First-principles data

Within r2SCAN with HSE06 band edges, an interstitial H atom in Ca₄GeN₄ (P2₁/c) is found to have a zero phonon line (electron capture at charge 0) of 1.28 eV and a relaxation energy (electron capture at charge 0) of 1.83 eV.